When Li5AsO5 [C2/m] is calculated with DFT (r2SCAN), the conduction-band effective mass is 0.63 m0. When MgCd3SeTe3 [P3m1] is calculated with AK13, the conduction-band effective mass is 0.26 m0. We ran HSE06+D3(BJ) on PoTe3Se8 [C2] and found that its conduction-band effective mass is 0.12 m0. We ran r²SCAN+rVV10 on Ba3Sb4O [P2_1/c] and found that its conduction-band effective mass is 0.68 m0. When ScSiGeTaO8 [I-4m2] is calculated with DFT (PBEsol), the conduction-band effective mass is 1.81 m0. We ran r²SCAN+rVV10 on C10H10Br2O6 [Cc] and found that its conduction-band effective mass is 6.00 m0. We ran DFT (r2SCAN) on Rb2MgZnF6 [P4/mmm] and found that its conduction-band effective mass is 0.54 m0. We ran hybrid DFT (HSE06) on Cs3SbO4 [Imm2] and found that its conduction-band effective mass is 0.42 m0. When BaPdF6 [Fm-3m] is calculated with LDA (VWN) (remark: doubtful), the conduction-band effective mass is 1.22 m0. When 3R-MoSeS [R3m] is calculated with r²SCAN+rVV10, the conduction-band effective mass is 0.70 m0. When CH3Cl3Sn [Pnma] (at 2 GPa) is calculated with rVV10, the conduction-band effective mass is 0.63 m0. We ran MGGAC on SrTi3O7 [P2_1/m] and found that its conduction-band effective mass is 1.76 m0. We ran r²SCAN+rVV10 on RbTlCl2 [P4/mmm] and found that its conduction-band effective mass is 0.30 m0. When Mg5S3Te2 [I-4m2] is calculated with DFT (r2SCAN), the conduction-band effective mass is 0.28 m0. When NaH4I [Immm] is calculated with r²SCAN+rVV10, the conduction-band effective mass is 0.70 m0. When VFeBeAl [F-43m] is calculated with DFT (r2SCAN), the conduction-band effective mass is 1.00 m0.